First-principles data

Formula; Symmetry; Functional; Result
Ir; R-3m; HSE06; unit cell volume (hexagonal axes, 9 atoms) 126.3 Å³
Ni2Ir2SiGe3; Pm; PET-OMat-S (machine-learned potential); unit cell volume (8 atoms) 115.5 Å³
Mg2STe; P3m1; PET-OMAD-S (machine-learned potential); "unit cell volume 110.0 Å³; number of formula units Z 1"
SrHBr; P4/nmm; HSE06+D3; unit cell volume (Z = 2) 123.4 Å³
AlAuI4; R-3m; rVV10; unit cell volume (hexagonal axes, Z = 3) 596.1 Å³
Ca2CN2Cl2; C2/m; PBEsol; unit cell volume (Z = 2) 249.8 Å³
NbRuSr2O6; C2/m; PBEsol; "unit cell volume 247.2 Å³; number of formula units Z 2"
Bi6FeO12; R-3; PBEsol; unit cell volume (hexagonal axes, Z = 3) 807.1 Å³
PtFe2Pd; P4/mmm; mBEEF; unit cell volume (Z = 1) 54.00 Å³
AlMo4Nb5; P4/mmm; PBEsol; "unit cell volume (Z = 1) 163.6 Å³; volume per atom 16.36 Å³"
V2Mn4O9; P-3c1; PBE+U; unit cell volume (Z = 2) 336.0 Å³
Na; Im-3m; r2SCAN; "unit cell volume 75.38 Å³; number of atoms in the cell 2"